CuSi2P3 (Imm2), biaxial ε∥ = -3%, (100) plane by DFT-PBEsol -> lowest optical phonon at the zone centre (negative if imaginary) 79.40 cm⁻¹, mean lattice thermal conductivity at 300 K 24.65 W/(m K), mean lattice thermal conductivity at 300 K with a single isotope of each element 25.11 W/(m K)
In2S3 (R-3c) by PBEsol+D3 -> lowest optical phonon at the zone centre (negative if imaginary) 58.99 cm⁻¹
SrNi2Cd (R-3m) by MACE-MPA-0 (machine-learned potential) -> lowest optical phonon at the zone centre (negative if imaginary) 69.46 cm⁻¹
BaSrS2O8 (R-3), P = 5 GPa by PBEsol0+SOC -> lowest optical phonon at the zone centre (negative if imaginary) 61.93 cm⁻¹
Al6PAs5 (P-4m2) by GFN1-xTB (tight binding) -> lowest optical phonon at the zone centre (negative if imaginary) 51.20 cm⁻¹
Sc2InAlN4 (Cmmm) by SevenNet-0 (machine-learned potential) -> lowest optical phonon at the zone centre (negative if imaginary) 135.5 cm⁻¹
Sn2PtSe6 (P-31m) by rev-vdW-DF2 -> lowest optical phonon at the zone centre (negative if imaginary) 49.60 cm⁻¹
Li2CdSiSe2Te2 (Fmm2) by DFT-PBEsol -> lowest optical phonon at the zone centre (negative if imaginary) 39.16 cm⁻¹
Zn2Hg2Se3Te (P3m1), using the Cd2Hg2Se3Te cell parameters by DFT-PBEsol -> lowest optical phonon at the zone centre (negative if imaginary) 24.73 cm⁻¹
InAl3N2As2 (P3m1), at 10 GPa by DFT-HSE06 -> lowest optical phonon at the zone centre (negative if imaginary) 43.26 cm⁻¹
MoPtZn (P4mm) by DFT-PBEsol -> lowest optical phonon at the zone centre (negative if imaginary) 70.76 cm⁻¹, resistivity from phonons at 300 K (in the basal plane) 23.39 μΩ cm, resistivity from phonons at 300 K (along c) 30.65 μΩ cm, electron-phonon coupling constant λ 0.600, electrons' mean free path at 300 K 6.153 nm
AgGaZn5 (P4/mmm) by MACE-MPA-0 (machine-learned potential) -> lowest optical phonon at the zone centre (negative if imaginary) 58.99 cm⁻¹